Calculated properties

Task: estimate the PET-OMat-S (machine-learned potential) result for B2NP (P3m1).
Answer: mean atomic volume 9 A^3/atom

Q: What does r2SCAN+rVV10 give for Sr2RuO3Br (Pmc21) (remark: the magnetic order is undecided)?
A: The maximum local magnetic moment is 0.58 Bohr magnetons, the magnetisation μ0M is 0.10 T, the absolute spin polarisation at the Fermi level is 100 % and the ferromagnetic stabilization energy relative to the lowest competing magnetic order is 0.0 meV per magnetic atom.

Task: estimate the rVV10 result for NbSe₂Br₂ (C2/m).
Answer: D_calc 5.16 g/cm^3

Task: estimate the GW (G₀W₀@PBE) result for ordered Ge₀.₂₅Si₀.₇₅ (P3m1).
Answer: computed minimum vertical band gap 1.316 eV

Task: estimate the RPBE result for ordered Sn₀.₅Ge₀.₂₅Si₀.₂₅ (P-4m2) (+3% uniaxial strain along [001]).
Answer: mean atomic volume 30 A^3/atom

Q: What does r²SCAN give for PdNiLu₂ (Fm-3m)?
A: The D_calc is 11.35 g/cm^3, the energy relative to competing phases is 40 meV atom⁻¹, the cohesion energy is 5.01 eV per atom and the electronic DOS g(EF) is 0.58 per eV per atom.

Q: What does r2SCAN+rVV10 give for InC₂O₄Br₃ (C2/m)?
A: The D_calc is 3.27 g/cm^3, the energy relative to competing phases is 96 meV atom⁻¹ and the cohesion energy is 4.53 eV per atom.

Q: What does r²SCAN give for TiHfLaKO₆ (F-43m)?
A: The mean atomic volume is 13 A^3/atom.

Task: estimate the r²SCAN result for AgTl₃O₂F₄ (Pmc2₁).
Answer: D_calc 8.72 g/cm^3 and cohesion energy 3.23 eV per atom

Q: What does r²SCAN give for NbTi₂B₄ (Immm)?
A: The minimum over directions of the r2SCAN phonon-limited resistivity ρ at 300 K is 10.14 μΩ cm.

Task: estimate the r²SCAN result for the (102) facet of CuLaAsP (P4/nmm).
Answer: non-dissociative NH₃ adsorption energy with the r2SCAN functional -0.85 eV

Q: What does PBE+D3(BJ) give for AlGaO₃ (R3m) (-0.5% biaxial strain in the (0001) plane) (remark: doubtful)?
A: The orientationally averaged effective hole mass (harmonic average) is 1.296 m_0.